## Zn2SSe (P3m1)
PET-OMAD-S (machine-learned potential) results
cell volume V: 83.05 Å³
number of formula units Z: 1

## Nb4BC (Fdd2)
MACE-MPA-0 (machine-learned potential) results
cell volume V: 687.2 Å³
number of atoms in the cell: 48

## Ta2Pd (I4/mmm)
r2SCAN+SOC results
cell volume V: 100.6 Å³
number of formula units Z: 2

## CdNa2SbS4 (P-4)
DFT (r2SCAN) results
cell volume V (Z = 2): 445.1 Å³

## NaGdO2 (R-3m)
DFT (r2SCAN) results
cell volume V (hexagonal axes): 172.0 Å³
number of formula units Z: 3

## AlGa2AsS3 (Cm)
DFT-PBEsol results
cell volume V: 310.6 Å³
number of atoms in the cell: 14

## Al2RhRu (P2/m)
DFT-PBEsol results
cell volume V: 157.4 Å³
number of formula units Z: 3
volume per atom: 13.12 Å³

## fergusonite yttrium orthoniobate
PET-OMat-S (machine-learned potential) results
cell volume V: 305.0 Å³
number of formula units Z: 4